Computed values

crystal & space group & method & remark & result \\
\hline
rhombohedral TiTa(PO4)3 & No. 161 & r2SCAN & signs depend on the cell's orientation & lattice contribution to the linear electro-optic coefficient r33 -0.98 pm/V; lattice contribution to the linear electro-optic coefficient r22 0.54 pm/V; lattice contribution to the linear electro-optic coefficient r13 0.43 pm/V; lattice contribution to the linear electro-optic coefficient r51 0.17 pm/V \\
monoclinic ordered MgSiAs0.5P1.5 & No. 5 & r2SCAN & signs depend on the cell's orientation & lattice contribution to the linear electro-optic coefficient r32 -0.19 pm/V; lattice contribution to the linear electro-optic coefficient r43 -0.31 pm/V; lattice contribution to the linear electro-optic coefficient r61 0.29 pm/V; lattice contribution to the linear electro-optic coefficient r12 0.32 pm/V; lattice contribution to the linear electro-optic coefficient r41 -0.18 pm/V; lattice contribution to the linear electro-optic coefficient r52 -0.12 pm/V \\
monoclinic NH4NaPO3F·H2O & No. 7 & r2SCAN and r2SCAN+rVV10 & signs depend on the cell's orientation & lattice contribution to the linear electro-optic coefficient r42 -0.96 pm/V; lattice contribution to the linear electro-optic coefficient r33 0.82 pm/V; lattice contribution to the linear electro-optic coefficient r23 -0.86 pm/V; lattice contribution to the linear electro-optic coefficient r11 -0.36 pm/V; lattice contribution to the linear electro-optic coefficient r31 -0.70 pm/V; lattice contribution to the linear electro-optic coefficient r21 0.47 pm/V \\
hexagonal CsAlF4 & No. 189 & r2SCAN & signs depend on the cell's orientation & lattice contribution to the linear electro-optic coefficient r11 -1.25 pm/V \\
demartinite (K2SiF6) & - & r2SCAN & signs depend on the cell's orientation & lattice contribution to the linear electro-optic coefficient r13 -0.24 pm/V; lattice contribution to the linear electro-optic coefficient r51 -0.16 pm/V; lattice contribution to the linear electro-optic coefficient r33 -0.21 pm/V \\
rhombohedral Mg2GaSbO6 & No. 146 & r2SCAN & signs depend on the cell's orientation & lattice contribution to the linear electro-optic coefficient r13 -1.46 pm/V; lattice contribution to the linear electro-optic coefficient r33 -0.47 pm/V; lattice contribution to the linear electro-optic coefficient r51 0.20 pm/V; lattice contribution to the linear electro-optic coefficient r11 -0.14 pm/V; lattice contribution to the linear electro-optic coefficient r22 0.10 pm/V; lattice contribution to the linear electro-optic coefficient r41 0.13 pm/V \\
AgCNH2S2 & I-42d & r2SCAN & signs depend on the cell's orientation & lattice contribution to the linear electro-optic coefficient r41 3.15 pm/V; lattice contribution to the linear electro-optic coefficient r63 2.79 pm/V \\
Li3NbO4 & I-43m & r2SCAN & signs depend on the cell's orientation & lattice contribution to the linear electro-optic coefficient r41 -0.89 pm/V \\